First-principles data

compound	space group	functional	remark	result
amorphous Al70Si30 oxynitride with 39% N	-	r2SCAN+rVV10	a learned potential made the glass	volumetric mass density 3.06 g cm⁻³
GaN(10-10) [P6_3mc]/ZnSiN2(100) [Pna2_1] heterojunction	-	r2SCAN+rVV10 with HSE06 band edges	-	valence band offset E_v(film) − E_v(substrate) 0.526 eV; conduction band offset E_c(film) − E_c(substrate) -1.15 eV
Sr3CoTa2O9	P-3m1	r2SCAN+U	-	ab-plane hole mass 4.7 m_0; c-axis hole mass m_h,c 44 m_0
Ba2SrGaO	P4/mmm, #123	r2SCAN+rVV10	-	net magnetic moment μ 0.00 μ_B/atom